Crystal  Space group  Method  Remark  Result
NbNiAs  Pnma  r²SCAN  -  cell volume 169.6 Å³; number of formula units Z 4
Ag$_{3}$CuCl$_{4}$  I$\bar{4}$2m  MACE-MPA-0 (machine-learned potential)  -  conventional cell volume 413.1 Å³; number of formula units Z 2; volume per atom 25.82 Å³
Rb$_{3}$GaSb$_{2}$  Ibam  r2SCAN+rVV10  -  cell volume V (Z = 4) 971.3 Å³
VMo$_{2}$N$_{3}$  P$\bar{6}$2m  r²SCAN  -  cell volume V (6 atoms) 57.30 Å³
Mg$_{2}$AuAg  Fm$\bar{3}$m  GGA-PBEsol  -  unit cell volume (16 atoms) 277.9 Å³; volume per atom 17.37 Å³
Sr$_{5}$Si$_{3}$  I4/mcm  r²SCAN  -  volume of the conventional unit cell 1034 Å³; number of atoms in the cell 32; volume per atom 32.31 Å³
SnCd3S4  Pm  PET-OMat-S (machine-learned potential)  -  volume of the conventional unit cell 219.8 Å³; number of atoms in the cell 8
Ba$_{2}$SrAu$_{3}$O$_{6}$  C2/m  r²SCAN  -  unit-cell volume 529.3 Å³; number of formula units Z 2; volume per atom 22.05 Å³
Pb$_{3}$BiO$_{4}$I  Cmcm  HSE06+D3  -  unit cell volume 733.0 Å³; number of atoms in the cell 36; volume per atom 20.36 Å³
BaMnO$_{2}$  Imma  r²SCAN  -  cell volume V 262.7 Å³; number of formula units Z 4; volume per atom 16.42 Å³
Pb$_{2}$MgHgS$_{4}$  Pmm2  GGA-PBEsol  -  conventional cell volume 179.8 Å³; number of formula units Z 1; volume per atom 22.48 Å³
VAl3O6  R3  MACE-MPA-0 (machine-learned potential)  -  unit cell volume (hexagonal axes, 30 atoms) 276.2 Å³; volume per atom 9.207 Å³
C9H18AgClN6S3  R3c  r2SCAN+rVV10  -  volume of the conventional unit cell (hexagonal axes, 228 atoms) 2241 Å³; volume per atom 9.830 Å³
LiMgMn$_{2}$Te$_{4}$  I$\bar{4}$2m  GGA-PBE  -  volume of the conventional unit cell 501.0 Å³; number of atoms in the cell 16
ZrTiN2  P-6m2  LDA  -  unit-cell volume 41.35 Å³; number of formula units Z 1
Rh$_{3}$Sn  Pm$\bar{3}$m  PET-OMAD-S (machine-learned potential)  -  cell volume V (Z = 1) 59.46 Å³
γ′-NbCo$_{3}$  -  SCAN  -  unit-cell volume 46.34 Å³; number of formula units Z 1
SiO$_{2}$  Fddd  PET-OMAD-S (machine-learned potential)  -  unit cell volume 665.3 Å³; number of formula units Z 16
WVGe2Si2  Amm2  PET-OMat-S (machine-learned potential)  -  cell volume V (12 atoms) 171.0 Å³
TiGeO$_{3}$  I4/m  HSE  -  cell volume (40 atoms) 577.2 Å³
AlGaPBi  Cc  GGA-PBEsol  -  unit cell volume (16 atoms) 404.1 Å³
Ni$_{2}$IrZnN  P4/mmm  r²SCAN  -  volume of the conventional unit cell (Z = 1) 56.85 Å³
MnNbI6  P312  r2SCAN+U+rVV10  -  conventional cell volume (8 atoms) 291.7 Å³; volume per atom 36.46 Å³
Ca$_{2}$MgN$_{6}$C$_{6}$O$_{6}$  R$\bar{3}$  HISS  -  cell volume V (hexagonal axes, Z = 3) 629.7 Å³
In$_{2}$GaAlS$_{6}$  Cm  LDA  -  cell volume 404.1 Å³; number of formula units Z 2
Sn3Ge12C  P3m1  SCAN+rVV10  -  unit cell volume (16 atoms) 374.7 Å³
ScTi$_{6}$B$_{4}$N$_{5}$  R3m  GGA-PBEsol  -  cell volume (hexagonal axes) 438.7 Å³; number of formula units Z 3
CoAs  Pnma  r2SCAN+rVV10  -  cell volume V (8 atoms) 104.6 Å³
HfWSiPd  Pmmm  GGA-PBE  -  volume of the conventional unit cell 64.56 Å³; number of atoms in the cell 4
Rb$_{2}$TlAlSb$_{2}$  Ibam  r2SCAN+rVV10  -  unit cell volume 859.4 Å³; number of atoms in the cell 24; volume per atom 35.81 Å³
Y$_{2}$ThC$_{3}$  P$\bar{3}$m1  r²SCAN  -  volume of the unit cell 104.8 Å³; number of formula units Z 1
2H-BaMnO3  P63/mmc  MACE-MPA-0 (machine-learned potential)  not the ground state  unit-cell volume 144.4 Å³; number of atoms in the cell 10